compound	space group	case	method	remark	volume per atom [Å^3/atom]
NpSe3	P2_1/m, #11	-	r2SCAN+D3(BJ)	-	27.0
Ba4AsTe2Br	I4/mmm, #139	-	HSE06 hybrid DFT	-	41.5
BaGa2GeSe6	C2/c, #15	-	r2SCAN+rVV10	-	29.5
NbWMoCo5	Amm2, #38	-	r2SCAN meta-GGA	doubtful	12.5
ordered In0.5Al1.5BP3	P3m1, #156	-	N12	-	17.6
Zn2SnS2Cl4	P4_2/nmc, #137	-	r2SCAN+rVV10	-	24.5
Cr5Mo2	I4/mmm, #139	-	PET-OMat-S (machine-learned potential)	-	12.9
Rb2InGaAs2O	Cm	at 2 GPa	r2SCAN meta-GGA	-	24.7